Computed values

Within EAM (force field), Ti4Mo2CoNi [I4/mmm] is found to have a shear modulus (Hill average) of 59.04 GPa, a Young's modulus (Hill average) of 155.4 GPa, a highest zone-centre vibration of the computed cell of 280.6 cm⁻¹, a Poisson's ratio (Hill average) of 0.317, a longitudinal speed of sound in a polycrystal of 5.731 km/s and a transverse speed of sound in a polycrystal of 2.970 km/s.

Within rVV10, TiTeSe$_4$ [C2/m] is found to have a shear modulus (Hill average) of 21.14 GPa, a Young's modulus (Hill average) of 52.75 GPa and a Poisson's ratio (Hill average) of 0.248.

Cd$_3$Zn$_2$Se$_4$Te [Imm2] was studied in GGA-PBEsol, where its shear modulus (Hill average) equals 18.97 GPa, its Young's modulus (Hill average) equals 50.79 GPa, its Poisson's ratio (Hill average) equals 0.339, its longitudinal speed of sound in a polycrystal equals 3.702 km/s, its transverse speed of sound in a polycrystal equals 1.827 km/s and its elastic Debye temperature equals 204.5 K.

Within MACE-MPA-0 (machine-learned potential), PdIn$_2$ [Fm$\bar{3}$m] is found to have a shear modulus (Hill average) of 22.66 GPa, a Young's modulus (Hill average) of 61.09 GPa, an elastic constant C11 of 88.87 GPa, an elastic constant C12 of 56.01 GPa, an elastic constant C44 of 28.10 GPa and a Poisson's ratio (Hill average) of 0.348.

In3Ga4NAs6 [Cm] was studied in PET-OMat-S (machine-learned potential), where its shear modulus (Hill average) equals 34.30 GPa, its Young's modulus (Hill average) equals 86.15 GPa, its Poisson's ratio (Hill average) equals 0.256, its Vickers hardness (empirical estimate) equals 5.180 GPa, its longitudinal speed of sound in a polycrystal equals 4.408 km/s and its transverse speed of sound in a polycrystal equals 2.526 km/s.

Within MACE-MPA-0 (machine-learned potential), In$_4$SiO$_8$ [C2/m] is found to have a shear modulus (Hill average) of 39.74 GPa, a Young's modulus (Hill average) of 104.8 GPa, a Poisson's ratio (Hill average) of 0.319, a longitudinal speed of sound in a polycrystal of 5.095 km/s, a transverse speed of sound in a polycrystal of 2.627 km/s and an elastic Debye temperature of 366.4 K.

Within GGA-PBEsol, GaIn$_4$As$_3$P$_2$ [R3m] is found to have a shear modulus (Hill average) of 29.66 GPa, a Young's modulus (Hill average) of 76.58 GPa, an elastic constant C11 of 104.2 GPa, an elastic constant C12 of 41.28 GPa, an elastic constant C13 of 35.17 GPa and an elastic constant C33 of 118.5 GPa.

Within MACE-MPA-0 (machine-learned potential), Al4Ga [I4/m] is found to have a shear modulus (Hill average) of 21.82 GPa, a Young's modulus (Hill average) of 59.79 GPa, an elastic constant C11 of 104.4 GPa, an elastic constant C12 of 63.30 GPa, an elastic constant C13 of 63.32 GPa and an elastic constant C33 of 100.1 GPa.

ScHfSn [P4/nmm] was studied in PET-OMat-S (machine-learned potential), where its shear modulus (Hill average) equals 33.18 GPa, its Young's modulus (Hill average) equals 87.08 GPa, its elastic constant C11 equals 95.70 GPa, its elastic constant C12 equals 69.28 GPa, its elastic constant C13 equals 52.24 GPa and its elastic constant C33 equals 166.5 GPa.

Within PET-OMat-S (machine-learned potential), Pd$_5$CuSn$_4$ [P4/mmm] is found to have a shear modulus (Hill average) of 8.11 GPa, a Young's modulus (Hill average) of 23.72 GPa, an elastic constant C11 of 114.1 GPa, an elastic constant C12 of 103.0 GPa, an elastic constant C13 of 95.63 GPa and an elastic constant C33 of 120.8 GPa.

Ba$_3$Ag$_3$Cd$_2$GaGe$_6$ [F222] was studied in PET-OMat-S (machine-learned potential), where its shear modulus (Hill average) equals 25.90 GPa, its Young's modulus (Hill average) equals 66.28 GPa, its Poisson's ratio (Hill average) equals 0.280, its longitudinal speed of sound in a polycrystal equals 3.561 km/s, its transverse speed of sound in a polycrystal equals 1.969 km/s and its elastic Debye temperature equals 225.5 K.

Pb$_7$Ga$_2$ [P$\bar{3}$1m] was studied in PET-MAD-S 1.6 (machine-learned potential), where its shear modulus (Hill average) equals 4.78 GPa, its Young's modulus (Hill average) equals 13.83 GPa, its elastic constant C11 equals 52.64 GPa, its elastic constant C12 equals 40.68 GPa, its elastic constant C13 equals 36.40 GPa and its elastic constant C33 equals 57.79 GPa.

Y3InAg2 [P-3m1] was studied in PET-OMAD-S (machine-learned potential), where its shear modulus (Hill average) equals 24.24 GPa, its Young's modulus (Hill average) equals 64.80 GPa, its highest zone-centre vibration of the computed cell equals 166.7 cm⁻¹, its energy of mixing from YAg and YIn in the Pm-3m structure equals -4.663 meV/atom, its Poisson's ratio (Hill average) equals 0.337 and its longitudinal speed of sound in a polycrystal equals 3.771 km/s.

Within PET-OMAD-S (machine-learned potential), Au$_7$Pt [Fm$\bar{3}$m] is found to have a shear modulus (Hill average) of 24.37 GPa, a Young's modulus (Hill average) of 69.89 GPa, an elastic constant C11 of 196.8 GPa, an elastic constant C12 of 166.2 GPa, an elastic constant C44 of 33.28 GPa and a Poisson's ratio (Hill average) of 0.434.

NaLiMgS$_2$ [P3m1] was studied in PET-MAD-S 1.6 (machine-learned potential), where its shear modulus (Hill average) equals 23.80 GPa, its Young's modulus (Hill average) equals 58.92 GPa, its elastic constant C11 equals 82.06 GPa, its elastic constant C12 equals 28.96 GPa, its elastic constant C13 equals 16.73 GPa and its elastic constant C33 equals 57.04 GPa.

HfNi$_6$Ge [P$\bar{6}$m2] was studied in MACE-MPA-0 (machine-learned potential), where its shear modulus (Hill average) equals 54.71 GPa, its Young's modulus (Hill average) equals 148.3 GPa, its elastic constant C11 equals 260.1 GPa, its elastic constant C12 equals 138.4 GPa, its elastic constant C13 equals 118.8 GPa and its elastic constant C33 equals 264.8 GPa.

Within SevenNet-0 (machine-learned potential), Ti$_2$TaRh [Ama2] is found to have a shear modulus (Hill average) of 29.97 GPa, a Young's modulus (Hill average) of 85.37 GPa, a Poisson's ratio (Hill average) of 0.424, a longitudinal speed of sound in a polycrystal of 4.849 km/s, a transverse speed of sound in a polycrystal of 1.757 km/s and an elastic Debye temperature of 234.6 K.

Within PET-OMAD-S+D3(BJ) (machine-learned potential), In7N2PAs4 [Imm2] is found to have a shear modulus (Hill average) of 29.09 GPa, a Young's modulus (Hill average) of 77.47 GPa, a Poisson's ratio (Hill average) of 0.332, a Vickers hardness (empirical estimate) of 4.393 GPa, a longitudinal speed of sound in a polycrystal of 4.383 km/s and a transverse speed of sound in a polycrystal of 2.200 km/s.

CoAu4Ni2Cu [P4mm] was studied in EAM (force field), where its shear modulus (Hill average) equals 38.53 GPa, its Young's modulus (Hill average) equals 106.2 GPa, its elastic constant C11 equals 210.5 GPa, its elastic constant C12 equals 108.7 GPa, its elastic constant C13 equals 134.6 GPa and its elastic constant C33 equals 146.0 GPa.

Within PET-MAD-S 1.6 (machine-learned potential), NaAuCdSiS2Se2 [No. 1] is found to have a shear modulus (Hill average) of 13.62 GPa, a Young's modulus (Hill average) of 35.74 GPa, a Poisson's ratio (Hill average) of 0.312, a longitudinal speed of sound in a polycrystal of 3.174 km/s, a transverse speed of sound in a polycrystal of 1.659 km/s and an elastic Debye temperature of 190.4 K.

TaV$_7$ [I4/mmm] was studied in PET-MAD-S 1.6 (machine-learned potential), where its shear modulus (Hill average) equals 30.43 GPa, its Young's modulus (Hill average) equals 85.19 GPa, its elastic constant C11 equals 183.0 GPa, its elastic constant C12 equals 134.4 GPa, its elastic constant C13 equals 108.7 GPa and its elastic constant C33 equals 205.1 GPa.

Sc$_2$Sn$_2$O$_7$ [C2/m] was studied in GGA-PBEsol, where its shear modulus (Hill average) equals 39.45 GPa, its Young's modulus (Hill average) equals 106.4 GPa, its highest zone-centre vibration of the computed cell equals 943.1 cm⁻¹, its Poisson's ratio (Hill average) equals 0.349, its longitudinal speed of sound in a polycrystal equals 6.059 km/s and its transverse speed of sound in a polycrystal equals 2.920 km/s.

Ga$_4$PAsSb$_2$ [Amm2] was studied in GGA-PBEsol, where its shear modulus (Hill average) equals 35.51 GPa, its Young's modulus (Hill average) equals 89.25 GPa, its Poisson's ratio (Hill average) equals 0.257, its Vickers hardness (empirical estimate) equals 5.363 GPa, its longitudinal speed of sound in a polycrystal equals 4.542 km/s and its transverse speed of sound in a polycrystal equals 2.599 km/s.

BiSb$_3$S$_2$Te$_4$ [R3m] was studied in PET-OMat-S+D3(BJ) (machine-learned potential), where its shear modulus (Hill average) equals 16.67 GPa, its Young's modulus (Hill average) equals 42.88 GPa, its elastic constant C11 equals 63.53 GPa, its elastic constant C12 equals 20.75 GPa, its elastic constant C13 equals 24.00 GPa and its elastic constant C33 equals 41.02 GPa.